C2H15MgNO11S (space group P-1) / r2SCAN+rVV10 / electron mass (at 30° from [1−1−1]) 7.1 m_e / electron mass (at 14° from [101]) 8.5 m_e / electron mass (at 20° from the normal to the ac plane) 14 m_e
triclinic NaHgBr3 (space group P-1) / r2SCAN+rVV10 / electron mass (at 14° from [1−11]) 0.29 m_e / electron mass (at 22° from [110]) 0.45 m_e / electron mass (at 22° from [011]) 0.57 m_e
monoclinic TlCuOsCl6 (space group C2) / r2SCAN+rVV10 / electron mass (at 19° from the normal to the ab plane) 4.8 m_e / electron mass (at 19° from a) 7.3 m_e / electron mass (along b) 9.0 m_e
triclinic ordered SnSe0.5S1.5 (space group P-1) / r2SCAN+rVV10 / electron mass (along [01−1]) 0.31 m_e / electron mass (at 8° from [011]) 0.38 m_e / electron mass (at 8° from the normal to the bc plane) 0.59 m_e
C13H14Br2 (space group P-1) / r2SCAN+rVV10 / electron mass (at 11° from [1−1−1]) 5.0 m_e / electron mass (at 14° from [110]) 19 m_e / electron mass (at 3° from [101]) 39 m_e
monoclinic CH8BLiN2O (space group C2/c) / r2SCAN+rVV10 / electron mass (along b) 1.6 m_e / electron mass (at 19° from a) 1.9 m_e / electron mass (at 19° from the normal to the ab plane) 5.2 m_e
monoclinic Ag2MgP2S6 (space group C2/c) / r2SCAN+rVV10 / electron mass (along b) 0.25 m_e / electron mass (along a) 0.26 m_e / electron mass (normal to the ab plane) 14 m_e
monoclinic Sr2PdTeO6 (space group C2/m) / r2SCAN meta-GGA / electron mass (along b) 1.3 m_e / electron mass (along c) 3.3 m_e
triclinic Ni2MnSbO6 (space group P1) / r2SCAN+U / electron mass (at 14° from c) 2.1 m_e / electron mass (at 8° from [11−1]) 4.2 m_e / electron mass (at 21° from the normal to the ac plane) 26 m_e
SrErIO6 (space group P-31c) / r2SCAN meta-GGA / electron mass (in the ab plane) 0.63 m_e / electron mass (along c) 0.92 m_e
trigonal RhSF (space group P3m1) / r2SCAN+rVV10 / electron mass (in the ab plane) 1.7 m_e / electron mass (along c) 1.5 m_e
NdTaO4 (space group P21/c) / r2SCAN meta-GGA / electron mass (at 4° from the normal to the ab plane) 0.62 m_e / electron mass (along b) 2.9 m_e / electron mass (at 4° from a) 4.1 m_e
monoclinic Tl3In(AsO4)2 (space group C2/m) / r2SCAN meta-GGA / electron mass (at 10° from the normal to the bc plane) 0.74 m_e / electron mass (at 10° from c) 1.4 m_e / electron mass (along b) 1.6 m_e
monoclinic C15H10KNO5 (space group P21) / r2SCAN+rVV10 / electron mass (along b) 3.3 m_e / electron mass (along a) 15 m_e
PdCl4 (space group C2/c) / r2SCAN+rVV10 / electron mass (at 11° from the normal to the ab plane) 1.6 m_e / electron mass (at 11° from a) 6.5 m_e / electron mass (along b) 9.8 m_e
BaTiS3 (space group P21/m) / r2SCAN+rVV10 / electron mass (along b) 0.35 m_e / electron mass (along [10−1]) 5.6 m_e / electron mass (at 2° from [101]) 8.0 m_e